Calculated properties

[r2SCAN+rVV10] tetragonal KAlPo2 in I4/mcm: εs = 10
[DFT-PBEsol] trigonal InAlN2 in P3m1: c33 = 333.1 GPa, c44 = 62.34 GPa, Poisson's ratio (Voigt–Reuss–Hill average) = 0.297, theoretical Vickers hardness (Hv, empirical model) = 11.47 GPa, longitudinal wave speed cL in a polycrystal = 6.945 km s⁻¹, speed of sound (shear waves, polycrystal) = 3.729 km s⁻¹
[DFT-HSE06] tetragonal ScInN2 in P-4m2: calculated energy band gap = 2.4 eV
[PET-OMat-S (machine-learned potential)] orthorhombic NbTaW2 in Cmm2: cell volume per atom = 17 Å³ per atom